Compound, Space group, Functional, Result
PbSrSn₂O₆, P4/mmm, MACE-MPA-0 (machine-learned potential), volume of the unit cell 138.9 Å³; number of atoms in the cell 10
La4Fe2GaAlO12, R32, HSE06, "volume of the unit cell (hexagonal axes, 120 atoms) 1402 Å³"